First-principles data

SnGe5SSe5 [Pm, #6] by PET-OMAD-S (machine-learned potential) -> volume of the conventional unit cell 268.6 Å³, number of atoms in the cell 12
ordered In0.5Ga0.5Se [P-6m2, #187] by LDA -> volume of the conventional unit cell (8 atoms) 208.3 Å³, volume per atom 26.04 Å³
UAl3 [Pm-3m] by PET-OMat-S (machine-learned potential) (remark: not the ground state) -> volume of the conventional unit cell 77.44 Å³, number of formula units Z 1
InScO3 [P3m1, #156] by SevenNet-l3i5+D3(BJ) (machine-learned potential) -> volume of the conventional unit cell (5 atoms) 59.58 Å³
TiRuRhIn [F-43m, #216] by HSE06 -> volume of the conventional unit cell (16 atoms) 243.0 Å³
Y2TiAlO6 [P4/mmm] by PBE -> volume of the conventional unit cell (10 atoms) 110.3 Å³, volume per atom 11.03 Å³
LaIrGa3 [I4mm] by r2SCAN -> volume of the conventional unit cell 198.9 Å³, number of formula units Z 2, volume per atom 19.89 Å³
RbCdBr3 [P4/mbm, #127] by r2SCAN -> volume of the conventional unit cell (10 atoms) 326.2 Å³, volume per atom 32.62 Å³